Calculations on CsCl-type cesium iodide with diffusion Monte Carlo on cohesion (with LDA's fixed nodes) yield a diffusion Monte Carlo cohesive energy of 2.93 eV/atom. Measurements on it find a cohesive energy of 128.3 kcal/mol (298 K).
With diffusion Monte Carlo on cohesion (with LDA's fixed nodes), we obtain for rhombohedral B6Sb in R-3m a diffusion Monte Carlo cohesive energy of 5.55 eV/atom.
With diffusion Monte Carlo on cohesion (with LDA's fixed nodes), we obtain for Sr2Ca2P2O in I4/mmm a diffusion Monte Carlo cohesive energy of 4.22 eV/atom.
Calculations on orthorhombic Al2Te2Se in Imm2 with diffusion Monte Carlo on cohesion (with LDA's fixed nodes) yield a diffusion Monte Carlo cohesive energy of 3.64 eV/atom.